First-principles data

At the r2SCAN+rVV10 level, orthorhombic PbO (space group No. 62) shows a phonon contribution to the Helmholtz free energy (T = 50 K) of 37 meV/atom, a phonon contribution to the Helmholtz free energy (T = 100 K) of 32 meV/atom, a phonon contribution to the Helmholtz free energy (T = 200 K) of 10 meV/atom, a phonon contribution to the Helmholtz free energy (T = 298 K) of -21 meV/atom, a phonon contribution to the Helmholtz free energy (T = 600 K) of -157 meV/atom and a phonon contribution to the Helmholtz free energy (T = 1000 K) of -396 meV/atom.
According to r2SCAN+rVV10 with HSE06 band edges, Se on Te's site in Mg2TeSe (space group Cm) (site 2a at 0.67 0 0.53, in the growth that favours it most) has a defect formation energy at the valence band maximum (q = 0) of 0.15 eV.
At the r2SCAN+rVV10 level, orthorhombic Fr₂PtBi₂ (space group No. 63) shows a Pt–Bi nearest-neighbor distance of 2.75 Å, a Fr–Pt nearest-neighbor distance of 3.44 Å and a Fr–Bi nearest-neighbor distance of 3.93 Å.
At the r2SCAN+rVV10 level, single-layer PdS₂/Nb(110) (remark: the sheet didn't stay whole) shows an ideal work of separation (unrelaxed) of 5.851 J m⁻², a vertical distance between the monolayer and the surface of 1.809 Å, a contact work function of 4.748 eV and a vacuum level shift on adding the 2D layer of 0.730 eV.